DFT results

monolayer PbI2/TaN (100)
functional: r2SCAN+rVV10
remark: the sheet didn't stay whole
work function Φ of the contact: 3.096 eV

monolayer h-BN on TaN(100)
functional: r2SCAN+rVV10
work function Φ of the contact: 3.082 eV